We ran PET-OMAD-S (machine-learned potential) on molybdenum hemicarbide (No. 166) and found that its softest optical mode frequency at q = 0 (negative if unstable) is 157.5 cm^-1.
When Ba$_2$Zn$_2$AsSbF$_2$ (No. 99) (uniaxial strain ∥ [100]: -1.5%) is calculated with PET-MAD-S 1.6 (machine-learned potential), the softest optical mode frequency at q = 0 (negative if unstable) is 64.20 cm^-1.